First-principles data

Task: estimate the GGA-PBEsol result for ordered Mg0.5Cd0.5Mn2Te3 (P3m1) (remark: not the ground state).
Answer: C44 9.66 GPa, largest on-site spin moment 4.448 Bohr magnetons, Hill-averaged Poisson ratio 0.370, aggregate compressional wave velocity V_P 3.293 km s⁻¹, transverse elastic wave velocity in the polycrystal 1.498 km s⁻¹ and Debye temperature Θ_D from the average sound velocity 159.1 K

Q: What does r2SCAN+rVV10 give for the (10-10) face of SrAgBi (P6_3/mmc) (terminated by a half-occupied layer of Sr, with AgBi beneath)?
A: The isotropic surface stress f (tensile positive) is 0.1 N/m.

Task: estimate the r²SCAN result for SrSnWO6 (P-31c).
Answer: O 2p electron count per atom (filled states) 5.0 and centre of gravity of the occupied O 2p states with respect to the top of the valence band -1.84 eV

Q: What does rVV10 give for C10H4Cl2N4S4 (P2_1/c)?
A: The calculated E_g (direct) is 1.324 eV.

Task: estimate the r²SCAN result for a Zn interstitial defect in InIr2O6 (P2_1/m).
Answer: relaxation volume Ω_rel of an interstitial zinc atom 9.4 Å^3 and change in the cell's net magnetic moment due to a single zinc interstitial 0.69 Bohr magnetons

Q: What does r2SCAN + SOC give for positive charge carriers (holes) in TaO(PO4) (Pnma)?
A: The Seebeck coefficient S at T = 600 K and doping concentration 1e+18 cm⁻³ is 749 μV/K, the Seebeck coefficient S at T = 600 K and doping concentration 1e+19 cm⁻³ is 551 μV/K, the Seebeck coefficient S at T = 600 K and doping concentration 1e+20 cm⁻³ is 352 μV/K and the Seebeck coefficient S at T = 600 K and doping concentration 1e+21 cm⁻³ is 148 μV/K.

Q: What does GGA-PBEsol give for ordered W0.5Mo0.5Pt (Pmm2)?
A: The electronic DOS in a window of about ±0.2 eV centered on the Fermi energy is 0.714 states/eV per atom, the average Fermi velocity is 3.712 10⁵ m/s, the shear modulus (VRH average) is 161.2 GPa, the Hill-averaged Young's modulus is 413.4 GPa, the direction-averaged Drude plasma frequency is 5.017 eV and the (ρλ)_avg over directions is 9.697 10⁻¹⁶ Ω m².

Task: estimate the a dielectric-dependent hybrid + SOC result for the β-(InxGa1−x)2O3 (x = 0.125)/β-Ga2O3 heterojunction (substrate: β-Ga2O3(010)).
Answer: CBM of β-Ga2O3 relative to β-In0.25Ga1.75O3 0.237 eV, calculated E_g(β-In0.25Ga1.75O3) 4.85 eV and calculated E_g(β-Ga2O3) 5.04 eV

Q: What does r2SCAN+rVV10 shifted to the HSE06 gap give for Cs2HgBr2F2 (I4/mmm)?
A: The n_∞ is 1.77, the optical permittivity ε_opt is 3.14, the real part of the complex refractive index at 589 nm is 1.81, the zero-frequency electronic birefringence Δn(0) is 0.166, the optical birefringence at 589 nm is 0.189 and the Abbe number is 28.

Q: What does r²SCAN give for IrPd3Al4 (P4/mmm)?
A: The PDOS(E_F) of iridium 5d orbitals per eV per atom of Ir is 0.27, the PDOS(E_F) of palladium 4d orbitals per eV per atom of Pd is 0.20 and the PDOS(E_F) of aluminum 3p orbitals per eV per atom of Al is 0.24.

Task: estimate the r2SCAN+rVV10 result for C12H10BrCuN6 (P-1).
Answer: shear modulus 7.5 GPa, E-modulus 19.7 GPa, Poisson ratio (ν) 0.32, density ρ 2.06 g/cm^3, incompressibility K 13.0 GPa and universal anisotropy 7.9

Q: What does rev-vdW-DF2 give for ordered Cs0.5Rb0.25K0.25H (P4/mmm)?
A: The calculated bandgap energy is 1.36 eV.

Task: estimate the HSE result for VB2O4 (C2/c).
Answer: calculated bandgap energy 4.86 eV

Task: estimate the r2SCAN+rVV10 result for hexagonal ZnS(10-10) [4H polytype]/orthorhombic BaZnOS(010).
Answer: interfacial work of separation 0.604 J/m², shortest distance across the interface 2.37 Å and interface dipole potential step ΔV 0.908 eV

Q: What does r2SCAN+rVV10 with HSE06 band edges give for Zr on the Ho site in CsHoCdTe3 (Cmcm)?
A: The luminescence band width at 300 K for capture of a hole by the defect with charge 0 is 0.29 eV.

Task: estimate the HSE result for the O 1s core level of Ba2V2O7 (P-1).
Answer: binding energy relative to the valence band maximum 526.43 eV

Task: estimate the r²SCAN result for Sc4RuRh (P4/mmm).
Answer: CIE L* 71, CIELAB a* (+ red, − green) 4, CIELAB yellow-blue coordinate b* 4 and C* value in CIELAB color space 6

Task: estimate the MS0 result for MnBeZn2O4 (I-42m).
Answer: net magnetization 0.62 μB per atom

Q: What does r2SCAN+rVV10 give for Zn3O2S (P2_1)?
A: The mean atomic volume is 13.8 A^3/atom.

Task: estimate the r2SCAN + SOC result for Sn2As2Te5 (P-3m1) (remark: The undoped crystal's own electrons and holes change the coefficient by 10 μV/K or more up to 10¹⁹ per cm³ at 300 K, up to 10²⁰ at 600 K and up to 10²⁰ at 900 K, and the second set's often at heavier doping and lower temperature too. Those values hang on the gap, and on giving electrons and holes the same relaxation time. r2SCAN usually makes a gap too narrow).
Answer: number density of carriers of each sign without doping at 300 K 3.5e+18 cm^-3, number density of carriers of each sign without doping at 600 K 2.7e+19 cm^-3 and number density of carriers of each sign without doping at 900 K 7.7e+19 cm^-3

Q: What does r2SCAN+rVV10 and r2SCAN give for CaZn2(BO3)2 (P-3)?
A: The electron–LO-phonon coupling constant α_e is 2.99, the conduction-band polaron binding energy is 153 meV, the polaron-renormalized electron effective mass is 1.1 mₑ, the Fröhlich coupling constant α for holes is 9.27 and the average ħω_LO is 49 meV.

Q: What does r2SCAN + SOC give for free carriers (electrons) in BaBiVO5 (P-1)?
A: The Seebeck coefficient S at T = 900 K and doping concentration 1e+18 cm⁻³ is -770 μV/K, the Seebeck coefficient S at T = 900 K and doping concentration 1e+19 cm⁻³ is -572 μV/K, the Seebeck coefficient S at T = 900 K and doping concentration 1e+20 cm⁻³ is -373 μV/K and the Seebeck coefficient S at T = 900 K and doping concentration 1e+21 cm⁻³ is -172 μV/K.

Q: What does r2SCAN+rVV10 give for C7H6ClNO (P2_1/c)?
A: The absolute value of the nuclear quadrupole coupling constant of nitrogen is 5.28 MHz, the highest N NQR frequency is 4.81 MHz, the V_zz at the Cl nucleus is 34.7 ×10²¹ V/m², the asymmetry parameter of the electric field gradient at Cl is 0.13, the absolute value of the nuclear quadrupole coupling constant of chlorine is 68.5 MHz and the highest Cl NQR frequency is 34.3 MHz.

Task: estimate the r²SCAN result for MoRh6Zn (P4/mmm) (remark: metallic, and in good metals electrons carry most of the heat).
Answer: B/G ratio 2.02, speed of sound (longitudinal) 6.04 km s⁻¹, transverse sound velocity 3.30 km s⁻¹, mean sound speed 3.68 km s⁻¹, Debye characteristic temperature 456 K and theoretical minimum κ_L 1.2 W m⁻¹ K⁻¹